crystal  space group  system  method  lowest ω_opt(Γ) (< 0 if imaginary) [cm-1]
ordered CaBr0.5I1.5  P3m1  -  SevenNet-l3i5+D3(BJ) (machine-learned potential)  17.05
TiMoC  P3m1  -  PET-OMat-S (machine-learned potential)  194.0
fluorite-type PtAl2  -  +4.5% biaxial strain in the (110) plane  MEAM (force field)  324.2
hexagonal Pd2Si  -  -  PBEsol  51.02
A15 V3Si  Pm-3n  -  PBEsol  95.69
Y2C  R-3m  -  PET-OMat-S (machine-learned potential)  130.0
purple plague (AuAl2)  Fm-3m  +1.6% biaxial strain in the (110) plane, other dimensions held  EAM (force field)  151.2
half-Heusler YPtSb  -  +2% biaxial strain in the (001) plane, other dimensions held  PBEsol  115.8
wurtzite BP  P63mc  at 6 GPa  vdW-DF-cx  198.1
InB3N4  P-43m  -  PBEsol  272.7
chalcopyrite AgAlSe2  I-42d  -3% biaxial strain in the (110) plane  PBE  16.79
TiTaW2  P4/mmm  -  PBEsol  116.3